Simulation summary

Crystal	Symmetry	Functional	Result
W2O5	C2/c	r2SCAN+U	total spin moment per formula unit 0.00 μB
PaNaN₂	#166	r²SCAN	net magnetic moment 0.00 μB/formula unit